Computed values

B1 ScS, at 7.5 GPa
functional: LDA
remark: without LO-TO splitting
highest phonon wavenumber at q = 0 (without LO–TO splitting): 376 cm-1

ZrBeSi [P63/mmc]
functional: PET-OMAD-S (machine-learned potential)
remark: without LO-TO splitting
highest phonon wavenumber at q = 0 (without LO–TO splitting): 675 cm-1

Ta2NbCN2 [P-6m2]
functional: PBEsol
remark: without LO-TO splitting
highest phonon wavenumber at q = 0 (without LO–TO splitting): 691 cm-1

Y2CoAgBi2 [R3m]
functional: PBEsol
remark: without LO-TO splitting
highest phonon wavenumber at q = 0 (without LO–TO splitting): 190 cm-1

Ti2HfN3 [I4/mmm]
functional: PBEsol
remark: without LO-TO splitting
highest phonon wavenumber at q = 0 (without LO–TO splitting): 622 cm-1

antifluorite Na2Se [Fm-3m], at 2 GPa
functional: PBEsol
remark: without LO-TO splitting
highest phonon wavenumber at q = 0 (without LO–TO splitting): 192 cm-1

rock-salt LaP [Fm-3m], at 8 GPa
functional: PBEsol
remark: without LO-TO splitting
highest phonon wavenumber at q = 0 (without LO–TO splitting): 203 cm-1

KAsS2 [R-3m]
functional: PET-OMat-S (machine-learned potential)
remark: without LO-TO splitting
highest phonon wavenumber at q = 0 (without LO–TO splitting): 269 cm-1